PtCd in P4/mmm, No. 123; r2SCAN; cell volume (Z = 1) 34.08 Å³
IrAg2CuAl4 in P3m1, No. 156; LDA; cell volume (8 atoms) 121.5 Å³
Zr2N2Se in P6_3/mmc, No. 194; HISS; cell volume (Z = 2) 150.5 Å³
Bi2Sb2Se3 in R-3m, No. 166; optB86b-vdW; cell volume (hexagonal axes) 620.8 Å³; number of atoms in the cell 21; volume per atom 29.56 Å³
Sc3Co6In2Ga in C2/m, No. 12; BEEF-vdW; cell volume 349.9 Å³; number of formula units Z 2
RbCuH2 in C2/c, No. 15; r2SCAN; cell volume 278.6 Å³; number of atoms in the cell 16; volume per atom 17.41 Å³
V5Ni2Rh5 in C2/m, No. 12; r2SCAN; cell volume 310.1 Å³; number of atoms in the cell 24
HgZn4S5 in I-4m2; MACE-MPA-0 (machine-learned potential); cell volume 429.1 Å³; number of formula units Z 2
CrHfTaO6 in P4_2nm, No. 102; PBE; cell volume 210.2 Å³; number of atoms in the cell 18
Co7Ni8Ga in I4/mmm, No. 139; r2SCAN; cell volume (Z = 2) 344.6 Å³
β-zirconium diiodide; r2SCAN+rVV10; cell volume 386.0 Å³; number of atoms in the cell 12
TiSnTaS6 in P3m1, No. 156; r2SCAN+D3(BJ); cell volume (Z = 1) 184.0 Å³
Li3MnNb4O12 in P1, No. 1; r2SCAN; cell volume (Z = 1) 217.4 Å³; volume per atom 10.87 Å³
TaTe3 in Cmcm, No. 63; vdW-DF-cx; cell volume 413.1 Å³; number of atoms in the cell 16
ZrPdAs2 in P4/nmm, No. 129; r2SCAN; cell volume (8 atoms) 141.1 Å³
Mg2Cd2Te3Se in Cm, No. 8; r2SCAN+rVV10; cell volume 512.8 Å³; number of atoms in the cell 16; volume per atom 32.05 Å³
Lu4InGaN2 in P-6m2, No. 187; PET-OMat-S (machine-learned potential); cell volume 151.0 Å³; number of formula units Z 1
RbYTi2O6 in P4/mmm; r2SCAN+rVV10; cell volume (Z = 1) 146.7 Å³; volume per atom 14.67 Å³
CsGaS2-mC16; r2SCAN+rVV10; cell volume (Z = 4) 482.6 Å³
zirconia (ZrO2) in Pca2_1, No. 29; r2SCAN; cell volume 136.7 Å³; number of formula units Z 4; volume per atom 11.39 Å³
Hg4STe2Se in Cm, No. 8; PET-OMat-S+D3(BJ) (machine-learned potential); cell volume 500.2 Å³; number of formula units Z 2
LiSAF (LiSrAlF6) in P312, No. 149; PET-MAD-S 1.6 (machine-learned potential); cell volume (Z = 1) 114.4 Å³
CsAgZnTe2 in Cmme, No. 67; r2SCAN+rVV10; cell volume (20 atoms) 678.0 Å³; volume per atom 33.90 Å³
RbKAu2 in Amm2; PET-MAD-S 1.6 (machine-learned potential); cell volume (8 atoms) 272.8 Å³; volume per atom 34.11 Å³
TiNbC2 in P-6m2, No. 187; LDA; cell volume 49.19 Å³; number of atoms in the cell 4; volume per atom 12.30 Å³
Nb2MnPd9 in P4/mmm; r2SCAN+rVV10; cell volume 180.0 Å³; number of formula units Z 1; volume per atom 15.00 Å³
trinickel aluminide (Ni3Al) in Fm-3m, No. 225; LAK; cell volume 183.4 Å³; number of formula units Z 4
Ba7PbSi4O16 in Pm; MACE-MPA-0 (machine-learned potential); cell volume (Z = 1) 462.2 Å³; volume per atom 16.51 Å³
rutile iridium oxide; PET-OMat-S (machine-learned potential); cell volume (Z = 2) 65.83 Å³
Ba3In2Sn2 in P42/mnm; r2SCAN; cell volume (28 atoms) 1091 Å³; volume per atom 38.96 Å³
strontium titanate (SrTiO3) in P4mm, No. 99; PBEsol+U (remark: doubtful); cell volume 59.40 Å³; number of formula units Z 1
Ca2Au2STeF2 in P4mm, No. 99; r2SCAN+rVV10; cell volume 148.6 Å³; number of atoms in the cell 8